Simulation summary

Crystal  Symmetry  Case  Theory  Remark  Empty surface states below conduction bottom [eV]  Tensile surface stress averaged over directions [N/m]
Cu$_{5}$V$_{2}$O$_{10}$(10$\bar{2}$) slab  P2$_{1}$/c  0.5 O (out of 2 O) termination above Cu (out of Cu$_{2}$O), a half-occupied layer of O, Cu, O, a half-occupied layer of O, CuO (out of Cu$_{2}$O), 1.5 O (out of 2 O) and VO  r2SCAN meta-GGA  -  0.55  0.2
C$_{13}$H$_{14}$Cl$_{2}$N$_{2}$Pb(011) slab  P2$_{1}$/m  Cl termination above PbH, H, C, CH, H, NCl, C$_{2}$N and CH  r2SCAN+rVV10  -  0.11  0.1
ZnScRhO$_{4}$(110) slab  Imma  a half-occupied layer of Zn termination above 2 O  r2SCAN meta-GGA  -  0.18  0.4
zinkosite (ZnSO$_{4}$)  -  (110) slab, O termination above O and O  r2SCAN meta-GGA  -  0.47  1.3
Na$_{2}$MnP$_{2}$O$_{7}$(100) slab  P$\bar{1}$  O termination above MnO  r2SCAN+U  -  0.73  1.0
Ba$_{2}$CePtO$_{6}$(111) slab  Fm$\bar{3}$m  a half-occupied layer of Pt termination above BaO$_{3}$  r2SCAN meta-GGA  -  0.76  -1.3
Sr$_{5}$Cu$_{2}$O$_{8}$(110) slab  I4/mmm  a half-occupied layer of Sr termination above 4 O  r2SCAN meta-GGA  The ionisation energy lies outside the usual range, so it may be wrong  0.30  -0.6
Ca3BN3  P4/mmm  (210) surface, ending in half a plane of Ca2N over CaBN2  r2SCAN meta-GGA  -  0.24  0.6
ZnSeO3  Pbca  (010) surface, ending in O over Se  r2SCAN meta-GGA  -  0.29  1.4
BaLa2Cr2TiO9  Cmmm  (110) surface, ending in half a plane of BaO over CrO2  r2SCAN+U  -  0.49  0.4